Computed values

r2SCAN gives FeNi12Si3 (space group P4/mmm, no. 123) a N(EF) of 0.51 per eV per atom.

PET-MAD-S 1.6 (machine-learned potential) predicts that BaHgBiH (space group P4/nmm, no. 129) has a mean atomic volume of 26 Å^3/atom.

r2SCAN predicts that an Ag/Cd2SeTe(001) Schottky contact has an energy per unit interface area of 0.574 J m⁻².

r2SCAN predicts that HfZr2Pd4Sb4 (space group Pm) has a density of states at the Fermi energy including spin-orbit interaction of 0.18 per eV per atom.

HSE06 gives CsK2IrO2 (space group Pnnm, no. 58) a calculated band gap of 2.6 eV.

r2SCAN+rVV10 predicts that Ba3In8Bi3 (space group Immm, no. 71) has a bare conduction-electron plasma energy Ep of 3.49 eV, an unscreened plasma energy (minimum over polarisation directions) of 2.28 eV, a lowest volume plasmon energy Ep of 10.61 eV, a −ε1/ε2 at 633 nm of 0.39, a solar energy absorption of an opaque layer of 35 % and a visible light transmittance of a 10 nm film of 22 %.

r2SCAN gives Nb2CuAl3 (space group P6_3/mmc, no. 194) a stiffness coefficient c11 of 322 GPa, a stiffness coefficient c12 of 69.2 GPa, a stiffness coefficient c13 of 84.8 GPa, a stiffness coefficient c33 of 342 GPa and a stiffness coefficient c44 of 117 GPa.

r2SCAN gives Ca2VPt3Si4 (space group P-4m2, no. 115) a N_3d(EF) of Ca in states/(eV·Ca atom) of 0.34, a N_3d(EF) of V in states/(eV·V atom) of 1.17, a N_5d(EF) of Pt in states/(eV·Pt atom) of 0.25 and a N_3p(EF) of Si in states/(eV·Si atom) of 0.39.

r2SCAN+U gives Mn2VO4 (space group Cm, no. 8) a valence band edge splitting ΔEv between spin channels of 0.36 eV and an opposite-spin conduction band edge above the CBM of 1.81 eV.

r2SCAN+rVV10 gives rhombohedral LaAlO3(0001)/hexagonal MoS2(0001) an ideal work of separation (W_sep) of 0.367 J m⁻², a shortest nearest-neighbor distance across the interface of 2.94 Å and an interface dipole of -0.110 eV.

r2SCAN predicts that TiAlSb (space group I4/mmm) has a free-carrier plasma frequency of 3.79 eV, a Fermi-surface rms average of vF of 5.64 ×10⁵ m/s, a figure of merit ρ0λ of 20.4 ×10⁻¹⁶ Ω m², a minimum unscreened plasma frequency of 2.05 eV, a largest principal plasma frequency of 4.41 eV and a ρ0λ along the best axis of 15.1 ×10⁻¹⁶ Ω m².

r2SCAN gives Ti2CuAl (space group P4/mmm, no. 123) a real part of the relative permittivity at 633 nm of 0.86 and an imaginary part of the dielectric function at 633 nm of 15.